Simulation summary

When electrons as charge carriers in orpiment (diarsenic trisulfide) is calculated with HSE06 + spin-orbit coupling, the max. power factor/τ (T = 300 K) is 13 ×10¹⁰ W/(m K² s), the max. power factor/τ (T = 600 K) is 24 ×10¹⁰ W/(m K² s) and the max. power factor/τ (T = 900 K) is 32 ×10¹⁰ W/(m K² s). We ran r2SCAN + spin-orbit coupling on electrons in AgScTe2 in P-3m1 (remark: The undoped crystal's own electrons and holes change the coefficient by 10 μV/K or more up to 10¹⁸ per cm³ at 300 K, up to 10²⁰ at 600 K and up to 10²⁰ at 900 K, and the second set's often at heavier doping and lower temperature too. Those values, of which some even have their sign reversed, hang on the gap, and on giving electrons and holes the same relaxation time. r2SCAN usually makes a gap too narrow. HSE06 gives these bands a gap of 0.52 eV) and found that its max. power factor/τ (T = 300 K) is 14 ×10¹⁰ W/(m K² s), its max. power factor/τ (T = 600 K) is 47 ×10¹⁰ W/(m K² s) and its max. power factor/τ (T = 900 K) is 80 ×10¹⁰ W/(m K² s). When holes in Ga2AlAsTe3 in Cm is calculated with HSE06 + spin-orbit coupling, the max. power factor/τ (T = 300 K) is 8.2 ×10¹⁰ W/(m K² s), the max. power factor/τ (T = 600 K) is 19 ×10¹⁰ W/(m K² s) and the max. power factor/τ (T = 900 K) is 28 ×10¹⁰ W/(m K² s). We ran r2SCAN + spin-orbit coupling on electrons as charge carriers in Ag₂GaBSe₄ in I4̄ and found that its highest power factor normalised by the relaxation time at 900 K with a Seebeck coefficient of magnitude no less than 100 microvolts per K is 6.9 ×10¹⁰ W/(m K² s). When electrons as charge carriers in ordered Hf₀.₅Zr₀.₅O₂ in P2₁ is calculated with r2SCAN + spin-orbit coupling, the max. power factor/τ (T = 300 K) is 22 ×10¹⁰ W/(m K² s), the max. power factor/τ (T = 600 K) is 38 ×10¹⁰ W/(m K² s) and the max. power factor/τ (T = 900 K) is 45 ×10¹⁰ W/(m K² s). We ran HSE06 + spin-orbit coupling on hole transport in BeCdSi₂P₄ in I4̄ and found that its highest power factor normalised by the relaxation time at 300 K with a Seebeck coefficient of magnitude no less than 100 microvolts per K is 14 ×10¹⁰ W/(m K² s). We ran HSE06 + spin-orbit coupling on electrons as charge carriers in ordered Ga₁.₅Al₀.₅O₃ in P1̄ and found that its max. power factor/τ (T = 300 K) is 2.3 ×10¹⁰ W/(m K² s), its max. power factor/τ (T = 600 K) is 6.4 ×10¹⁰ W/(m K² s) and its max. power factor/τ (T = 900 K) is 12 ×10¹⁰ W/(m K² s). We ran HSE06 + spin-orbit coupling on hole transport in sodium yttrium sulfide in R3̄m and found that its max. power factor/τ (T = 300 K) is 15 ×10¹⁰ W/(m K² s), its max. power factor/τ (T = 600 K) is 41 ×10¹⁰ W/(m K² s) and its max. power factor/τ (T = 900 K) is 63 ×10¹⁰ W/(m K² s). We ran HSE06 + spin-orbit coupling on hole transport in lanthanum monosilicate in P2₁/c and found that its max. power factor/τ (T = 300 K) is 4.7 ×10¹⁰ W/(m K² s), its max. power factor/τ (T = 600 K) is 6.8 ×10¹⁰ W/(m K² s) and its max. power factor/τ (T = 900 K) is 7.5 ×10¹⁰ W/(m K² s). We ran HSE06 + spin-orbit coupling on electrons in AgAlTeSe in Cc and found that its max. power factor/τ (T = 300 K) is 1.6 ×10¹⁰ W/(m K² s), its max. power factor/τ (T = 600 K) is 4.3 ×10¹⁰ W/(m K² s) and its max. power factor/τ (T = 900 K) is 7.6 ×10¹⁰ W/(m K² s). We ran HSE06 + spin-orbit coupling on hole transport in Ba₂LaTaO₆ in C2/m and found that its max. power factor/τ (T = 300 K) is 25 ×10¹⁰ W/(m K² s), its max. power factor/τ (T = 600 K) is 38 ×10¹⁰ W/(m K² s) and its max. power factor/τ (T = 900 K) is 44 ×10¹⁰ W/(m K² s). When hole transport in 2H-molybdenum(IV) sulfide in P6₃/mmc is calculated with HSE06 + spin-orbit coupling, the max. power factor/τ (T = 300 K) is 3.6 ×10¹⁰ W/(m K² s), the max. power factor/τ (T = 600 K) is 11 ×10¹⁰ W/(m K² s) and the max. power factor/τ (T = 900 K) is 19 ×10¹⁰ W/(m K² s). We ran r2SCAN + spin-orbit coupling on electrons as charge carriers in Tm₂O₂(CN₂) in P3̄m1 and found that its highest power factor normalised by the relaxation time at 600 K with a Seebeck coefficient of magnitude no less than 100 microvolts per K is 11 ×10¹⁰ W/(m K² s) and its highest power factor normalised by the relaxation time at 900 K with a Seebeck coefficient of magnitude no less than 100 microvolts per K is 24 ×10¹⁰ W/(m K² s). We ran r2SCAN + spin-orbit coupling on hole transport in SrGeOSe₂ in P2₁2₁2₁ and found that its max. power factor/τ (T = 300 K) is 3.4 ×10¹⁰ W/(m K² s), its max. power factor/τ (T = 600 K) is 7.0 ×10¹⁰ W/(m K² s) and its max. power factor/τ (T = 900 K) is 10 ×10¹⁰ W/(m K² s). We ran r2SCAN + spin-orbit coupling on electrons as charge carriers in Sr₆GaN₅ in P6₃/mcm (remark: The undoped crystal's own electrons and holes change the coefficient by 10 μV/K or more up to 10¹⁸ per cm³ at 600 K and up to 10¹⁹ at 900 K, and the second set's often at heavier doping and lower temperature too. Those values hang on the gap, and on giving electrons and holes the same relaxation time. r2SCAN usually makes a gap too narrow. HSE06 gives these bands a gap of 1.17 eV) and found that its max. power factor/τ (T = 300 K) is 2.3 ×10¹⁰ W/(m K² s), its max. power factor/τ (T = 600 K) is 6.6 ×10¹⁰ W/(m K² s) and its max. power factor/τ (T = 900 K) is 12 ×10¹⁰ W/(m K² s). We ran r2SCAN + spin-orbit coupling on electrons as charge carriers in NiHf₂S₄ in Cm (remark: The undoped crystal's own electrons and holes change the coefficient by 10 μV/K or more up to 10¹⁸ per cm³ at 300 K, up to 10¹⁹ at 600 K and up to 10²⁰ at 900 K, and the second set's often at heavier doping and lower temperature too. Those values hang on the gap, and on giving electrons and holes the same relaxation time. r2SCAN usually makes a gap too narrow. HSE06 gives these bands a gap of 0.88 eV) and found that its max. power factor/τ (T = 300 K) is 17 ×10¹⁰ W/(m K² s), its max. power factor/τ (T = 600 K) is 37 ×10¹⁰ W/(m K² s) and its max. power factor/τ (T = 900 K) is 61 ×10¹⁰ W/(m K² s). We ran r2SCAN + spin-orbit coupling on electrons as charge carriers in KMgBi in P4/nmm (remark: The undoped crystal's own electrons and holes change the coefficient by 10 μV/K or more up to 10¹⁸ per cm³ at 900 K, and the second set's often at heavier doping and lower temperature too. Those values hang on the gap, and on giving electrons and holes the same relaxation time. r2SCAN usually makes a gap too narrow. HSE06 gives these bands a gap of 0.46 eV) and found that its max. power factor/τ (T = 300 K) is 1.1 ×10¹⁰ W/(m K² s) and its max. power factor/τ (T = 900 K) is 11 ×10¹⁰ W/(m K² s). When electrons as charge carriers in Ba₄Mg(CN₂)₄F₂ in P2₁/c is calculated with r2SCAN + spin-orbit coupling, the max. power factor/τ (T = 300 K) is 7.4 ×10¹⁰ W/(m K² s), the max. power factor/τ (T = 600 K) is 12 ×10¹⁰ W/(m K² s) and the max. power factor/τ (T = 900 K) is 13 ×10¹⁰ W/(m K² s). When electrons as charge carriers in Ag₂HgGeTeS₃ in Cm is calculated with HSE06 + spin-orbit coupling, the highest power factor normalised by the relaxation time at 600 K with a Seebeck coefficient of magnitude no less than 100 microvolts per K is 4.1 ×10¹⁰ W/(m K² s) and the highest power factor normalised by the relaxation time at 900 K with a Seebeck coefficient of magnitude no less than 100 microvolts per K is 8.1 ×10¹⁰ W/(m K² s). When electrons as charge carriers in Ca₅Al₂P₆ in Pbam is calculated with r2SCAN + spin-orbit coupling (remark: The undoped crystal's own electrons and holes change the coefficient by 10 μV/K or more up to 10¹⁹ per cm³ at 900 K, and the second set's often at heavier doping and lower temperature too. Those values hang on the gap, and on giving electrons and holes the same relaxation time. r2SCAN usually makes a gap too narrow. HSE06 gives these bands a gap of 1.19 eV), the max. power factor/τ (T = 300 K) is 7.3 ×10¹⁰ W/(m K² s), the max. power factor/τ (T = 600 K) is 16 ×10¹⁰ W/(m K² s) and the max. power factor/τ (T = 900 K) is 21 ×10¹⁰ W/(m K² s). We ran r2SCAN + spin-orbit coupling on hole transport in ordered In₀.₁₂₅Ga₀.₈₇₅As in F4̄3m (remark: The undoped crystal's own electrons and holes change the coefficient by 10 μV/K or more up to 10¹⁸ per cm³ at 900 K, and the second set's often at heavier doping and lower temperature too. Those values hang on the gap, and on giving electrons and holes the same relaxation time. r2SCAN usually makes a gap too narrow. HSE06 gives these bands a gap of 1.00 eV) and found that its max. power factor/τ (T = 300 K) is 8.6 ×10¹⁰ W/(m K² s), its max. power factor/τ (T = 600 K) is 30 ×10¹⁰ W/(m K² s) and its max. power factor/τ (T = 900 K) is 54 ×10¹⁰ W/(m K² s). When hole transport in wurtzite gallium(III) antimonide is calculated with HSE06 + spin-orbit coupling, the max. power factor/τ (T = 300 K) is 2.9 ×10¹⁰ W/(m K² s), the max. power factor/τ (T = 600 K) is 9.5 ×10¹⁰ W/(m K² s) and the max. power factor/τ (T = 900 K) is 18 ×10¹⁰ W/(m K² s). We ran r2SCAN + spin-orbit coupling on holes in CaAl2Se4 in Cccm and found that its max. power factor/τ (T = 300 K) is 16 ×10¹⁰ W/(m K² s), its max. power factor/τ (T = 600 K) is 34 ×10¹⁰ W/(m K² s) and its max. power factor/τ (T = 900 K) is 47 ×10¹⁰ W/(m K² s). We ran r2SCAN + spin-orbit coupling on electrons as charge carriers in Y₃IrO₆ in R3̄ (remark: The electrons are so heavy that they may hop rather than move in bands, which the calculation assumes) and found that its max. power factor/τ (T = 300 K) is 12 ×10¹⁰ W/(m K² s), its max. power factor/τ (T = 600 K) is 12 ×10¹⁰ W/(m K² s) and its max. power factor/τ (T = 900 K) is 11 ×10¹⁰ W/(m K² s). When electrons as charge carriers in rubidium lithium sulfate in P2₁/c is calculated with r2SCAN + spin-orbit coupling, the max. power factor/τ (T = 300 K) is 3.2 ×10¹⁰ W/(m K² s), the max. power factor/τ (T = 600 K) is 8.7 ×10¹⁰ W/(m K² s) and the max. power factor/τ (T = 900 K) is 16 ×10¹⁰ W/(m K² s). We ran r2SCAN + spin-orbit coupling on holes in BiTeI in P3m1 (remark: The undoped crystal's own electrons and holes change the coefficient by 10 μV/K or more up to 10¹⁹ per cm³ at 600 K and up to 10¹⁹ at 900 K, and the second set's often at heavier doping and lower temperature too. Those values, of which some even have their sign reversed, hang on the gap, and on giving electrons and holes the same relaxation time. r2SCAN usually makes a gap too narrow. HSE06 gives these bands a gap of 0.44 eV) and found that its max. power factor/τ (T = 300 K) is 7.9 ×10¹⁰ W/(m K² s), its max. power factor/τ (T = 600 K) is 23 ×10¹⁰ W/(m K² s) and its max. power factor/τ (T = 900 K) is 42 ×10¹⁰ W/(m K² s). We ran r2SCAN + spin-orbit coupling on hole transport in CaIn₂P₂ in R3̄m (remark: The undoped crystal's own electrons and holes change the coefficient by 10 μV/K or more up to 10¹⁸ per cm³ at 900 K, and the second set's often at heavier doping and lower temperature too. Those values hang on the gap, and on giving electrons and holes the same relaxation time. r2SCAN usually makes a gap too narrow. HSE06 gives these bands a gap of 1.12 eV) and found that its max. power factor/τ (T = 300 K) is 3.9 ×10¹⁰ W/(m K² s), its max. power factor/τ (T = 600 K) is 9.7 ×10¹⁰ W/(m K² s) and its max. power factor/τ (T = 900 K) is 17 ×10¹⁰ W/(m K² s). We ran HSE06 + spin-orbit coupling on hole transport in ThGa₂ in I4₁/amd and found that its max. power factor/τ (T = 300 K) is 41 ×10¹⁰ W/(m K² s), its max. power factor/τ (T = 600 K) is 93 ×10¹⁰ W/(m K² s) and its max. power factor/τ (T = 900 K) is 110 ×10¹⁰ W/(m K² s). We ran HSE06 + spin-orbit coupling on electrons as charge carriers in Ca₃Cu₂Zn₂As₄ in P3̄m1 and found that its max. power factor/τ (T = 300 K) is 18 ×10¹⁰ W/(m K² s), its max. power factor/τ (T = 600 K) is 50 ×10¹⁰ W/(m K² s) and its max. power factor/τ (T = 900 K) is 86 ×10¹⁰ W/(m K² s). When hole transport in InSbSe₂ in R3̄m is calculated with HSE06 + spin-orbit coupling, the max. power factor/τ (T = 300 K) is 28 ×10¹⁰ W/(m K² s), the max. power factor/τ (T = 600 K) is 90 ×10¹⁰ W/(m K² s) and the max. power factor/τ (T = 900 K) is 150 ×10¹⁰ W/(m K² s). We ran r2SCAN + spin-orbit coupling on electrons as charge carriers in Cu₂CdSnTe₂Se₂ in Fmm2 (remark: The undoped crystal's own electrons and holes change the coefficient by 10 μV/K or more up to 10¹⁹ per cm³ at 300 K, up to 10¹⁹ at 600 K and up to 10²⁰ at 900 K, and the second set's often at heavier doping and lower temperature too. Those values hang on the overlap, and on giving electrons and holes the same relaxation time. r2SCAN can close a real gap. HSE06 gives these bands a gap of 0.39 eV) and found that its max. power factor/τ (T = 300 K) is 2.2 ×10¹⁰ W/(m K² s), its max. power factor/τ (T = 600 K) is 6.8 ×10¹⁰ W/(m K² s) and its max. power factor/τ (T = 900 K) is 14 ×10¹⁰ W/(m K² s). We ran HSE06 + spin-orbit coupling on electrons as charge carriers in ordered InAs₀.₅P₀.₅ in P4̄m2 and found that its max. power factor/τ (T = 300 K) is 0.90 ×10¹⁰ W/(m K² s), its max. power factor/τ (T = 600 K) is 2.5 ×10¹⁰ W/(m K² s) and its max. power factor/τ (T = 900 K) is 4.5 ×10¹⁰ W/(m K² s).